Hf2Ti3CN4 [I4mm] / PET-OMat-S (machine-learned potential) / unit cell volume (20 atoms) 214.1 Å³
HfMn2P2 [I4/mmm] / PET-OMat-S (machine-learned potential) / cell volume V (Z = 2) 131.1 Å³
SrSbO3 [C2/m] / PBEsol+D3(BJ) / unit cell volume (20 atoms) 280.4 Å³
tetragonal Sr8Fe8O23 / HSE / cell volume 911.0 Å³ / number of atoms in the cell 78
CaRe2O8 [I-4] / r²SCAN / unit cell volume (Z = 2) 326.5 Å³
In2AsSb [P4/mmm] / GGA-PBEsol / unit cell volume 100.7 Å³ / number of formula units Z 1 / volume per atom 25.18 Å³
NO2 [P-1] / rVV10 (remark: doubtful: two programs disagree under rVV10) / cell volume 77.90 Å³ / number of formula units Z 2 / volume per atom 12.98 Å³
ZnSiCl6 [P3] / PET-MAD-S 1.6 (machine-learned potential) / conventional cell volume 529.9 Å³ / number of formula units Z 3